First-principles data

crystal, symmetry, method, remark, result
tetragonal CuPt3Ba2Ge4, #115, r2SCAN, -, cell volume 206.9 Å³; number of formula units Z 1
fluorite-type LuH2, #225, MACE-MPA-0 (machine-learned potential), -, cell volume 125.7 Å³; number of formula units Z 4
hexagonal Be2Pt3Sr, #191, r2SCAN, -, cell volume (6 atoms) 93.48 Å³; volume per atom 15.58 Å³
SnGe3, Cm, MACE-MPA-0 (machine-learned potential), -, cell volume 627.1 Å³; number of formula units Z 6
trigonal NiRu, #164, PBEsol, -, cell volume 48.31 Å³; number of atoms in the cell 4
orthorhombic Al4InTe7, #31, r2SCAN+rVV10, -, cell volume (Z = 2) 817.2 Å³
monoclinic Rb2Ca2O13, #6, PBE, -, cell volume 267.9 Å³; number of formula units Z 1
triclinic C7H10N2O2, #2, r2SCAN+rVV10, -, cell volume (Z = 2) 341.4 Å³
orthorhombic W3TaSe8, #44, r2SCAN+rVV10, -, cell volume (Z = 2) 504.1 Å³
rhombohedral Ga4InPAs4, #160, HSE06, -, cell volume (hexagonal axes) 704.7 Å³; number of formula units Z 3
tetragonal BiBa2ScO6, #123, PBEsol, -, cell volume 147.4 Å³; number of atoms in the cell 10; volume per atom 14.74 Å³
bcc In, -, r2SCAN, -, cell volume (2 atoms) 53.42 Å³
FeSc2Si2, P4/mbm, PET-OMat-S (machine-learned potential), -, cell volume 161.8 Å³; number of atoms in the cell 10; volume per atom 16.18 Å³
MgCdGe2O6, R3, LDA, -, "cell volume (hexagonal axes, 30 atoms) 312.0 Å³"
trigonal SnW3S6Se2, #156, GFN1-xTB (tight binding), doubtful: it relaxed to a cell whose proportions differ from the given one's by over 8%, cell volume 208.3 Å³; number of formula units Z 1
monoclinic CuAg5F8, #8, r2SCAN+U, -, cell volume 383.9 Å³; number of formula units Z 2; volume per atom 13.71 Å³